DFT results

Compound; Space group; Method; Heat of formation [eV atom⁻¹]
ditungsten trinitride; P3_1; r2SCAN; -0.56
Ba2WAlO6; Fm-3m; PBEsol; -2.78
Cu4TiTe2S2; Fmm2; r2SCAN; -0.51
YLuS3; Cmcm; r2SCAN+rVV10; -2.47